Formula & Symmetry & Theory & Remark & Result \\
\hline
ordered Hf0.375Ti0.625Si & No. 25 & SevenNet-0 (machine-learned potential) & doubtful: it relaxed to a cell whose proportions differ from the given one's by over 8% & unit cell volume (16 atoms) 251.5 Å³ \\
Nb2TaMo & No. 35 & SCAN & - & unit cell volume 137.3 Å³; number of formula units Z 2; volume per atom 17.17 Å³ \\
SnGe2Si3N8 & No. 6 & DFT-PBEsol & - & unit cell volume 168.8 Å³; number of formula units Z 1 \\
Li2CoCrO4 & No. 166 & r2SCAN+U & - & unit cell volume (hexagonal axes, 24 atoms) 201.6 Å³ \\
LaYGeSe & No. 160 & r2SCAN+rVV10 & - & unit cell volume (hexagonal axes) 326.8 Å³; number of formula units Z 3; volume per atom 27.23 Å³ \\
Co5Ag3 & No. 25 & DFT-PBEsol & - & unit cell volume 102.9 Å³; number of atoms in the cell 8 \\
ZrTi2N3 & No. 71 & PET-OMat-S (machine-learned potential) & - & unit cell volume 126.6 Å³; number of atoms in the cell 12 \\
Ga2NP & No. 187 & PBE+D3(BJ) & - & unit cell volume 69.20 Å³; number of atoms in the cell 4 \\
CdPb3F8 & Pm-3m & DFT-PBE & - & unit cell volume 201.4 Å³; number of formula units Z 1 \\
Al2NP & P3m1 & DFT-r2SCAN & - & unit cell volume 59.76 Å³; number of atoms in the cell 4 \\
Ta3W2Pt5 & P4/mmm & DFT-PBEsol & - & unit cell volume (10 atoms) 155.2 Å³; volume per atom 15.52 Å³ \\
TlAg2TeBr8 & No. 10 & r2SCAN+rVV10 & - & unit cell volume 369.8 Å³; number of formula units Z 1 \\
CoCrO4 & No. 62 & PET-OMat-S (machine-learned potential) & - & unit cell volume 315.7 Å³; number of atoms in the cell 24 \\
B2 NiGa & - & DFT-r2SCAN & - & unit cell volume 23.84 Å³; number of atoms in the cell 2; volume per atom 11.92 Å³ \\
Ba2InBi2F & No. 19 & r2SCAN+rVV10 & - & unit cell volume 798.2 Å³; number of atoms in the cell 24 \\
GeC5 & P3m1 & GFN1-xTB (tight binding) & - & unit cell volume 45.48 Å³; number of atoms in the cell 6 \\